DFT results

Compound & Space group & Theory & Result \\
\hline
La4Mg5 & #139 & r2SCAN & states at the Fermi level per eV per atom of its element (La 5d) 1.01; states at the Fermi level per eV per atom of its element (La 4f) 0.098 \\
Sr2Ni5Ga4 & #69 & r2SCAN & nearest neighbours (Ni–Ga) 2.37 Å; nearest neighbours (Sr–Ga) 3.15 Å \\